Task: estimate the r2SCAN, with polar phonons by Feynman's polaron result for LiAgSe in P4/nmm.
Answer: large-polaron mass m_pol (electrons) 0.231 mₑ and effective mass of the large hole polaron 0.869 mₑ

Task: estimate the r2SCAN, with polar phonons by Feynman's polaron result for InZn2AgSe4 in I-4.
Answer: large-polaron mass m_pol (electrons) 0.100 mₑ